Calculations on YRu3Si2 (P6/mmm) with r²SCAN (remark: the magnetic order is undecided) yield a net moment of 0.95 μB/formula unit.
Calculations on Cu2PrSi2 (I4/mmm) with GGA-PBEsol (remark: other calculations of this phase find no net moment) yield a net moment of 1.98 μB/formula unit.
With HSE06, we obtain for TiCsO2 (P1) a net moment of 0.00 μB/formula unit.
With r²SCAN+rVV10, we obtain for CdSiAsP (I212121) a net moment of 0.00 μB/formula unit.
Calculations on NiRhGa2 (Fm-3m) with r²SCAN yield a net moment of 0.00 μB/formula unit.
Calculations on CuFeRh2O5 (P-6m2) with r²SCAN+U+rVV10 (remark: the magnetic order is undecided) yield a net moment of 0.00 μB/formula unit.
With r²SCAN+rVV10, we obtain for Ag3(NO3)Se (P213) a net moment of 0.00 μB/formula unit.
Calculations on KSc8B12 (Pmma) with GGA-PBEsol yield a net moment of 0.00 μB/formula unit.